Simulation summary

According to HSE06+D3, GdAl2 [Fd-3m] has a unit cell volume of 466.8 Å³ and a number of formula units Z of 8.